Q: What does PBEsol+DMFT at 600 K, paramagnetic give for copper magnesium oxide (Cu2MgO4) (space group C2/m) (double counting: following, kelvin: 600)?
A: The paramagnet's gap by DMFT is 0.0 eV, the mass enhancement by DMFT is 3.0, the electronic heat capacity coefficient γ by DMFT, per formula unit is 46.3 mJ/(mol K²), the paramagnet's largest lasting local moment along one axis by DMFT is 0.8 μB and the largest instantaneous local moment along one axis by DMFT is 1.14 μB.

Q: What does DD-r²SCANH with spin-orbit coupling give for B5SeS4 (space group R-3m)?
A: The excess of the least direct gap over the band gap by DD-r2SCANH is 1.09 eV.